{"compound": "CaMg4O5", "space_group": "R-3m", "method": "hybrid DFT (HSE06)", "magnetic moment [μB/formula unit]": 0.00}
{"compound": "barium rhodium tin antimonide BaRh2SnSb", "space_group": "P4/nmm", "method": "DFT (r2SCAN)", "magnetic moment per formula unit [μB]": 0.00}
{"compound": "K3CoF6", "space_group": "I4/m", "method": "r2SCAN+U", "remark": "the magnetic order is undecided", "magnetic moment [μB per formula unit]": 0.00}
{"compound": "strontium metavanadate", "space_group": "C2/c", "method": "DFT (r2SCAN)", "total spin moment [μB/formula unit]": 0.00}